Simulation summary

Bi2In2Se5 [R3m], temperature: 300, grain: 20
functional: Boltzmann equation in r2SCAN+rVV10
mean κ<sub>lat</sub> at T = 300 K obtained by solving the phonon Boltzmann equation with r2SCAN force constants: 2.92 W/mK
average relative linewidth ⟨Γ/ω⟩ at 300 K from the r2SCAN phonon Boltzmann equation: 2.16 %
Wigner coherence term as a fraction of the total lattice thermal conductivity at 300 K (r2SCAN, Boltzmann transport): 3.68 %
average κ<sub>lat</sub> (r2SCAN+vdW, 300 K, grain size 20 nm): 1.226 W/mK